Calculated properties

Q: What does DFT (r2SCAN) give for V3Ru (Immm)?
A: The bulk modulus is 239 GPa.

Q: What does DFT (r2SCAN) give for WLu₂O₆ (P2/c)?
A: The bulk modulus is 180 GPa.